Simulation summary

LTT La2NiO4 by r2SCAN+U => heat capacity C_v at 50 K 30.8 J/(mol K), heat capacity C_v at 100 K 75.6 J/(mol K), heat capacity C_v at 200 K 126.0 J/(mol K), heat capacity C_v at 298 K 147.7 J/(mol K), heat capacity C_v at 600 K 166.6 J/(mol K), heat capacity C_v at 1000 K 171.5 J/(mol K)